Computed values

C14H10O4N2 (P-1) was studied in r2SCAN+rVV10, where its C11 equals 20.5 GPa, its C12 equals 13.8 GPa, its C13 equals 17.8 GPa, its C22 equals 38.9 GPa, its C23 equals 60.4 GPa and its C33 equals 126 GPa. Within r2SCAN, Ca11Fe2N10 (Cm, #8) (at 600 kelvin) is found to have a median free path ℓ of the phonons that carry heat of 8.7 nm, a median velocity of the phonons responsible for heat conduction of 3.0 km/s and a median heat-carrier lifetime of 2.8 ps. Within r2SCAN, Cs2KAuF6 (Fm-3m, #225) is found to have a formation energy from the elements of -2.31 eV/atom. HfIrPd2 (P4/mmm, #123) was studied in r2SCAN, where its D(E_F) with spin-orbit interaction equals 0.74 per eV per atom.